According to AMSET without the carriers' screening of phonons (r2SCAN's bands fitted to HSE06's, with spin-orbit coupling), ordered GaSe0.75S0.25 (P2_1/m, #11) (temperature: 600, bands: hse06, carriers: holes, doping: 19) has a polar optical phonon scattering rate of holes in the pure crystal at 600 K of 108.3 per ps and an AMSET-predicted Seebeck coefficient α at nh = 10¹⁹ cm⁻³ and T = 600 K of 349 uV/K.